DFT results

r2SCAN predicts that the La-Pt-In compound La3PtIn11 (P4/mmm, No. 123) has an indium 5s occupation number per atom of 1.1, a centre of gravity of the occupied In 5s states with respect to the Fermi energy of -5.36 eV, an indium 5p occupation number per atom of 1.8 and a centre of gravity of the occupied In 5p states with respect to the Fermi energy of -2.83 eV. r2SCAN gives the La-Cu-Zn-Ga compound La2CuZn4Ga3 (P-4m2, No. 115) a lanthanum 5d occupation number per atom of 2.4, a centre of gravity of the occupied La 5d states with respect to the Fermi energy of -2.14 eV, a lanthanum 4f occupation number per atom of 0.2, a centre of gravity of the occupied La 4f states with respect to the Fermi energy of -1.56 eV, a copper 3d occupation number per atom of 9.7 and a centre of gravity of the occupied Cu 3d states with respect to the Fermi energy of -2.83 eV. r2SCAN predicts that barium lutetium molybdenum oxide (Ba3Lu2MoO9) (P-3m1, No. 164) has a barium 5p occupation number per atom of 5.9, a centre of gravity of the occupied Ba 5p states with respect to the top of the valence band of -11.27 eV, a lutetium 5d occupation number per atom of 1.4, a centre of gravity of the occupied Lu 5d states with respect to the top of the valence band of -2.64 eV, a lutetium 4f occupation number per atom of 14 and a centre of gravity of the occupied Lu 4f states with respect to the top of the valence band of -1.48 eV. r2SCAN predicts that the Ca-Zn compound CaZn2 (Imma, No. 74) has a zinc 3d occupation number per atom of 10 and a centre of gravity of the occupied Zn 3d states with respect to the Fermi energy of -7.33 eV.